DFT results

tantalum(V) oxide (Ta2O5) in Pmmn, biaxial ε∥ = -3%, (001) plane | HSE06+BSE | binding energy of the lowest zero-momentum exciton: 0.958 eV | lowest bright exciton energy: 4.346 eV | BSE refractive index at 589 nm: 2.131; vs experiment: unstrained Ta2O5 (phase not stated): refractive index = 2.24 (single crystal, at 514.5 nm)
Mg2MoO5 in Cmcm | HSE06+BSE | binding energy of the lowest zero-momentum exciton: 1.361 eV | lowest bright exciton energy: 2.668 eV
CsLaSe2O8 in P-3m1 | HSE06+BSE (remark: doubtful) | binding energy of the lowest zero-momentum exciton: 2.479 eV | lowest bright exciton energy: 3.722 eV | BSE refractive index at 589 nm: 1.694
BaSeF6 in C2, using the BaSF6 cell parameters | HSE06+BSE | binding energy of the lowest zero-momentum exciton: 2.147 eV | lowest bright exciton energy: 4.081 eV | lowest photon energy hν with α ≥ 10 μm⁻¹: 3.989 eV | reflectance at 589 nm: 7.565 % | n(589 nm): 1.759
strontium metaphosphate (SrP2O6) in P-31m | HSE06+BSE | binding energy of the lowest zero-momentum exciton: 0.785 eV | BSE refractive index at 589 nm: 1.817; vs experiment: SrP2O6 (amorphous): refractive index = 1.5614 (at 546 nm, metaphosphate glass)
C3H9ClSi in P21/m, at p = 0.5 GPa | HSE06+BSE | binding energy of the lowest zero-momentum exciton: 1.537 eV | lowest bright exciton energy: 6.295 eV | BSE refractive index at 589 nm: 1.697
lanthanum orthoniobate (LaNbO4) in I41/amd | HSE06+BSE (remark: doubtful) | binding energy of the lowest zero-momentum exciton: 0.859 eV | lowest bright exciton energy: 5.011 eV | BSE refractive index at 589 nm: 2.050; vs experiment: LaNbO4 (fergusonite, C2/c): refractive index = 2.077 (single crystal, least principal value)
antiferroelectric sodium cyanide | HSE06+BSE | binding energy of the lowest zero-momentum exciton: 2.779 eV | lowest bright exciton energy: 4.184 eV | BSE refractive index at 589 nm: 1.648; vs experiment: NaCN (B1, Fm-3m): refractive index = 1.452 (at 589 nm)
PNO2F6 in C2/m | HSE06+BSE | binding energy of the lowest zero-momentum exciton: 3.200 eV | lowest bright exciton energy: 3.561 eV
calcium difluoride (CaF2) in P63/mmc, at p = 12 GPa | HSE06+BSE | binding energy of the lowest zero-momentum exciton: 1.064 eV | lowest bright exciton energy: 7.764 eV | BSE refractive index at 589 nm: 1.647; vs experiment: CaF2 (Fm-3m) at ambient pressure: exciton binding energy = 1 eV (single crystal, from exciton peak to conduction band bottom, spectra accuracy about 0.6 eV, X-ray emission/quantum yield spectra); CaF2 (fluorite, Fm-3m) at ambient pressure: refractive index = 1.431 (at 760.8 nm, 293 K)
caesium hexachloroantimonate (CsSbCl6) in R-3 | HSE06+BSE | binding energy of the lowest zero-momentum exciton: 2.109 eV | lowest bright exciton energy: 1.965 eV
Ba3SrTaNbO9 in P3m1, +3% biaxial strain in the (0001) plane | G0W0+BSE | binding energy of the lowest zero-momentum exciton: 0.719 eV | lowest bright exciton energy: 4.565 eV | BSE refractive index at 589 nm: 2.113
xenon (Xe) in P63/mmc, at p = 1.5 GPa | HSE06+BSE | binding energy of the lowest zero-momentum exciton: 0.893 eV | lowest bright exciton energy: 6.594 eV | BSE refractive index at 589 nm: 1.772; vs experiment: Xe (solid, Fm-3m): exciton binding energy = 1.02 eV (depends on the exciton model applied); Xe (solid, Fm-3m) at ambient pressure: refractive index = 1.49 (at 488 nm, 60 K)
lithium zinc orthophosphate (LiZnPO4) in I-4, under uniaxial strain of +0.5% in the [100] direction | HSE06+BSE | binding energy of the lowest zero-momentum exciton: 1.262 eV | lowest bright exciton energy: 5.879 eV | BSE refractive index at 589 nm: 1.696
PbTiF6 in Fm-3m, on the lattice of CaTiF6 | HSE06+BSE | binding energy of the lowest zero-momentum exciton: 1.236 eV | BSE refractive index at 589 nm: 1.835